Computed values

| formula | space group | case | functional | density-of-states mass of the electrons in HSE06 [mₑ] |
|---|---|---|---|---|
| tetragonal PbSe (lead selenide) | I41/amd, tetragonal | carriers: electrons | HSE06 with spin-orbit coupling where it matters, at 300 K | 0.61 |